Simulation summary

According to r2SCAN+rVV10, trigonal CsBaLaCl$_{6}$ [P-31c, no. 163] has an energy separation between the two highest valence bands of 0.00 eV.

At the HSE06 hybrid DFT level, CsBiGeO4 [P21/m] shows a computed bandgap energy of 4.71 eV.

In experiments on unstrained MnB4 (C2/m), the density is 4.45 g/cm³ (X-ray density). At the DFT (PBEsol) level, orthorhombic MnB$_{4}$ [Pnnm, no. 58] (+0.75% axial strain in the [001] direction) shows a length of lattice vector a of 4.559 angstrom, a cell parameter along the b axis of 5.331 angstrom, a c lattice constant of 2.941 angstrom, a density of 4.562 g/cm³, a mean NN distance of 1.769 angstrom and a min. Mn–1NN distance of 2.002 angstrom.

At the r2SCAN meta-GGA level, tetragonal SrLa$_{2}$Ni$_{2}$ [P4/mbm, no. 127] shows an ε′(633 nm) of -3.7 and an imaginary dielectric function ε$_{2}$(633 nm) of 20.

At the DFT (PBEsol) level, tetragonal Pr$_{2}$Zn$_{7}$Al [P-4m2, no. 115] shows an E$_{form}$ of -0.35 eV per atom.

According to r2SCAN meta-GGA, monoclinic BaLa$_{3}$Ir [C2/m, no. 12] (remark: metallic, and in good metals electrons carry most of the heat) has a B/G ratio of 1.65, a longitudinal elastic wave velocity (v$_{l}$) of 2.48 km s⁻¹, a shear sound velocity of 1.43 km s⁻¹, an average acoustic velocity of 1.59 km s⁻¹, a θ$_{Debye}$ of 138 K and a minimum phonon thermal conductivity of 0.25 W/m·K.

According to HSE06 hybrid DFT, orthorhombic Ba$_{6}$Ti$_{5}$OS$_{15}$ [C222$_{1}$, no. 20] has an optical dielectric constant of 6.86, a refr. index of 2.62, an optical birefringence of 0.169, an optical reflectivity at photon energies below E$_{g}$ of 0.200 and an electronic polarizability α$_{e}$ of 100 Å³ per formula unit.

According to DFT (PBEsol), the (100) surface of orthorhombic GaB$_{2}$As$_{2}$Sb [Imm2, no. 44] (slab thickness = 5.3 Å) has a computed bandgap energy of 0.00 eV.